Computed values

ordered Hf0.5Zr0.5O2 (#7), complex formed by an Al-on-Zr substitution and a Ta-on-Hf substitution (Al_Zr–Ta_Hf), ordered arrangement of the alloy atoms by HSE06 hybrid DFT (remark: some electrons of Al_Zr–Ta_Hf(-5) may be the host's own; Al_Zr–Ta_Hf(-5) may not be converged; some electrons of Ta_Hf(-4) may be the host's own) → binding energy ((Al_Zr–Ta_Hf)^5- formed from Al_Zr^- + Ta_Hf^4-, energy cost of separating the pair) -0.23 eV
theta-Al2O3, complex formed by a Mg-on-Al substitution and an Al monovacancy (Mg_Al–V_Al) by PBE0 (remark: Mg_Al–v_Al(-3) may not be converged; Mg_Al–v_Al can rearrange into a lower defect) → binding energy ((Mg_Al–V_Al)^3- formed from Mg_Al^- + V_Al^2-, energy cost of separating the pair) -0.54 eV